Calculated properties

According to DFT (r2SCAN), intermetallic Sr$_{2}$Zn$_{7}$In (space group P$\bar{4}$m2, tetragonal) has a resistivity times mean free path along worst axis of 18.5 ×10⁻¹⁶ Ω m². At the DFT (r2SCAN) level, CrFeB (space group C2/m) shows a resistivity times mean free path along worst axis of 21.9 ×10⁻¹⁶ Ω m². According to DFT (r2SCAN), Y$_{6}$PtP$_{2}$Se$_{3}$ (space group C2/m, monoclinic) has a resistivity times mean free path along worst axis of 39.8 ×10⁻¹⁶ Ω m². According to DFT (r2SCAN), SrPdGe (strontium palladium germanide) (space group P2$_{1}$/c, monoclinic) has a resistivity times mean free path along worst axis of 48.6 ×10⁻¹⁶ Ω m². According to DFT (r2SCAN), intermetallic TaIr$_{2}$ (space group C2/m, monoclinic) has a resistivity times mean free path along worst axis of 22.1 ×10⁻¹⁶ Ω m². According to DFT (r2SCAN), intermetallic Ag$_{5}$Au$_{2}$Zn$_{12}$ (space group C2/m, monoclinic) has a resistivity times mean free path along worst axis of 18.0 ×10⁻¹⁶ Ω m². At the DFT (r2SCAN) level, intermetallic Sr$_{2}$GaSn$_{3}$ (space group Cm, monoclinic) shows a resistivity times mean free path along worst axis of 133 ×10⁻¹⁶ Ω m². At the DFT (r2SCAN) level, Ti6Sn2S (space group P-62m) shows a resistivity times mean free path along worst axis of 40.9 ×10⁻¹⁶ Ω m². At the r2SCAN+rVV10 level, La$_{2}$GeAs (space group Cmcm, orthorhombic) shows a resistivity times mean free path along worst axis of 57.8 ×10⁻¹⁶ Ω m². At the DFT (r2SCAN) level, Ba$_{9}$Pb$_{3}$N$_{2}$ (barium lead nitride) (space group P$\bar{3}$m1, trigonal) shows a resistivity times mean free path along worst axis of 187 ×10⁻¹⁶ Ω m². At the DFT (r2SCAN) level, intermetallic Y$_{6}$Ir$_{5}$ (space group Immm, orthorhombic) shows a resistivity times mean free path along worst axis of 23.1 ×10⁻¹⁶ Ω m². According to DFT (r2SCAN), TaMoC (tantalum molybdenum carbide) (space group P4/nmm, tetragonal) has a resistivity times mean free path along worst axis of 9.23 ×10⁻¹⁶ Ω m².